Simulation summary

Compound & Space group & Case & Functional & Mean of the two principal surface stresses (tension positive) [N/m] \\
\hline
ThCr2Si2-type SrPd$_{2}$Sb$_{2}$(001) surface & I4/mmm & top layer a half-occupied layer of Sr, then Sb & r2SCAN & 0.8 \\